| formula | space group | method | result |
|---|---|---|---|
| Al5CuPtBa | Imm2, no. 44 | DFT (r2SCAN) | interband ε2 (3 eV) 14; interband ε2 (5 eV) 5.7 |
| InSrGe | C2/m, no. 12 | DFT (r2SCAN) | interband ε2 (0.5 eV) 13; interband ε2 (0.75 eV) 13; interband ε2 (1 eV) 13; interband ε2 (1.25 eV) 14; interband ε2 (1.5 eV) 17; interband ε2 (2 eV) 27 |
| Cu2SmSi2 | I4/mmm, no. 139 | DFT (r2SCAN) | interband ε2 (0.5 eV) 13; interband ε2 (0.75 eV) 16; interband ε2 (1 eV) 13; interband ε2 (1.25 eV) 16; interband ε2 (1.5 eV) 19; interband ε2 (2 eV) 18 |
| Pd3Cu2As | Cmmm | DFT (r2SCAN) | interband ε2 (0.5 eV) 80; interband ε2 (0.75 eV) 70; interband ε2 (1 eV) 46; interband ε2 (1.25 eV) 33; interband ε2 (1.5 eV) 27; interband ε2 (2 eV) 19 |
| Pd2Cu5Ag2 | C2/m | DFT (r2SCAN) | interband ε2 (0.5 eV) 81; interband ε2 (0.75 eV) 38; interband ε2 (1 eV) 16; interband ε2 (1.25 eV) 12; interband ε2 (1.5 eV) 13; interband ε2 (2 eV) 12 |
| Pd4La3Si4 | Immm, no. 71 | DFT (r2SCAN) | interband ε2 (0.5 eV) 65; interband ε2 (0.75 eV) 49; interband ε2 (1 eV) 27; interband ε2 (1.25 eV) 21; interband ε2 (1.5 eV) 14; interband ε2 (2 eV) 8.1 |
| YNiZn11 | C2/m | DFT (r2SCAN) | interband ε2 (0.5 eV) 104; interband ε2 (0.75 eV) 55; interband ε2 (1 eV) 39; interband ε2 (1.25 eV) 30; interband ε2 (1.5 eV) 22; interband ε2 (2 eV) 21 |
| Cd2BaSbP | P3m1, no. 156 | r2SCAN+rVV10 | interband ε2 (0.5 eV) 1.5; interband ε2 (0.75 eV) 2.3; interband ε2 (1 eV) 1.9; interband ε2 (1.25 eV) 1.7; interband ε2 (1.5 eV) 2.2; interband ε2 (2 eV) 9.9 |
| MgRh5Al6 | Immm | DFT (r2SCAN) | interband ε2 (0.5 eV) 52; interband ε2 (0.75 eV) 48; interband ε2 (1 eV) 45; interband ε2 (1.25 eV) 31; interband ε2 (1.5 eV) 18; interband ε2 (2 eV) 9.7 |
| Ni2HfLa | P4/mmm, no. 123 | DFT (r2SCAN) | interband ε2 (0.5 eV) 43; interband ε2 (0.75 eV) 36; interband ε2 (1 eV) 27; interband ε2 (1.25 eV) 27; interband ε2 (1.5 eV) 21; interband ε2 (2 eV) 17 |
| CaIrP | I41md | DFT (r2SCAN) | interband ε2 (0.5 eV) 49; interband ε2 (0.75 eV) 42; interband ε2 (1 eV) 26; interband ε2 (1.25 eV) 25; interband ε2 (1.5 eV) 23; interband ε2 (2 eV) 13 |
| Co3Ni3S8 | R-3m, no. 166 | DFT (r2SCAN) | interband ε2 (3 eV) 12; interband ε2 (5 eV) 4.4 |
| SnY6Ge2Se3 | C2/m, no. 12 | r2SCAN+rVV10 | interband ε2 (0.5 eV) 19; interband ε2 (0.75 eV) 13; interband ε2 (1 eV) 13; interband ε2 (1.25 eV) 14; interband ε2 (1.5 eV) 12; interband ε2 (2 eV) 9.4 |
| Y2PtAg | P21/m | DFT (r2SCAN) | interband ε2 (0.5 eV) 65; interband ε2 (0.75 eV) 55; interband ε2 (1 eV) 37; interband ε2 (1.25 eV) 27; interband ε2 (1.5 eV) 18; interband ε2 (2 eV) 9.3 |
| ScZr4Zn5 | P4/mmm | DFT (r2SCAN) | interband ε2 (3 eV) 18; interband ε2 (5 eV) 6.1 |
| Pd4Nb5As4 | I4/m, no. 87 | DFT (r2SCAN) | interband ε2 (0.5 eV) 58; interband ε2 (0.75 eV) 52; interband ε2 (1 eV) 40; interband ε2 (1.25 eV) 38; interband ε2 (1.5 eV) 27; interband ε2 (2 eV) 20 |
| Ca6IrAu | P-31c | DFT (r2SCAN) | interband ε2 (0.5 eV) 66; interband ε2 (0.75 eV) 47; interband ε2 (1 eV) 31; interband ε2 (1.25 eV) 21; interband ε2 (1.5 eV) 15; interband ε2 (2 eV) 7.4 |
| CaGa2Al2 | P4/nmm | DFT (r2SCAN) | interband ε2 (0.5 eV) 39; interband ε2 (0.75 eV) 20; interband ε2 (1 eV) 20; interband ε2 (1.25 eV) 17; interband ε2 (1.5 eV) 17; interband ε2 (2 eV) 32 |
| CoFe | Fd-3m, no. 227 | DFT (r2SCAN) | interband ε2 (3 eV) 14; interband ε2 (5 eV) 5.6 |
| SnNi9Sc2 | P4/mmm, no. 123 | DFT (r2SCAN) | interband ε2 (0.5 eV) 48; interband ε2 (0.75 eV) 50; interband ε2 (1 eV) 47; interband ε2 (1.25 eV) 42; interband ε2 (1.5 eV) 41; interband ε2 (2 eV) 26 |
| IrVNbTi | F-43m, no. 216 | DFT (r2SCAN) | interband ε2 (0.5 eV) 84; interband ε2 (0.75 eV) 95; interband ε2 (1 eV) 77; interband ε2 (1.25 eV) 53; interband ε2 (1.5 eV) 38; interband ε2 (2 eV) 30 |
| MnVYGe2 | I-4m2, no. 119 | DFT (r2SCAN) | interband ε2 (3 eV) 13; interband ε2 (5 eV) 8.4 |
| InAu5Mg6 | Immm, no. 71 | DFT (r2SCAN) | interband ε2 (0.5 eV) 91; interband ε2 (0.75 eV) 40; interband ε2 (1 eV) 37; interband ε2 (1.25 eV) 43; interband ε2 (1.5 eV) 34; interband ε2 (2 eV) 11 |
| Pd5La3Ge | Imma, no. 74 | DFT (r2SCAN) | interband ε2 (3 eV) 12; interband ε2 (5 eV) 8.4 |
| CuRh2Zr | P4/mmm, no. 123 | DFT (r2SCAN) | interband ε2 (3 eV) 26; interband ε2 (5 eV) 8.1 |
| PtTe2 | P-3m1 | r2SCAN+rVV10 | interband ε2 (0.5 eV) 23; interband ε2 (0.75 eV) 40; interband ε2 (1 eV) 42; interband ε2 (1.25 eV) 35; interband ε2 (1.5 eV) 33; interband ε2 (2 eV) 29 |
| AlZn6Cu2 | C2/m, no. 12 | DFT (r2SCAN) | interband ε2 (3 eV) 7.5; interband ε2 (5 eV) 4.3 |
| Zr2CO | R-3m, no. 166 | DFT (r2SCAN) | interband ε2 (0.5 eV) 81; interband ε2 (0.75 eV) 21; interband ε2 (1 eV) 7.1; interband ε2 (1.25 eV) 3.7; interband ε2 (1.5 eV) 5.7; interband ε2 (2 eV) 10 |
| MoNi3P2 | Pmc21 | DFT (r2SCAN) | interband ε2 (3 eV) 15; interband ε2 (5 eV) 9.9 |
| HoB2C2 | P4/mbm, no. 127 | DFT (r2SCAN) | interband ε2 (0.5 eV) 18; interband ε2 (0.75 eV) 15; interband ε2 (1 eV) 4.8; interband ε2 (1.25 eV) 2.3; interband ε2 (1.5 eV) 1.3; interband ε2 (2 eV) 5.8 |
| Al4PtIrSr2 | Amm2, no. 38 | DFT (r2SCAN) | interband ε2 (0.5 eV) 47; interband ε2 (0.75 eV) 38; interband ε2 (1 eV) 26; interband ε2 (1.25 eV) 21; interband ε2 (1.5 eV) 18; interband ε2 (2 eV) 8.1 |
| GaZn2Ti2 | Cmmm, no. 65 | DFT (r2SCAN) | interband ε2 (3 eV) 16; interband ε2 (5 eV) 9.3 |